Calculations on monoclinic Na$_{3}$Zn$_{2}$SbO$_{6}$ (#12) with r2SCAN yield a mean atomic volume of 11.1 Å3/atom.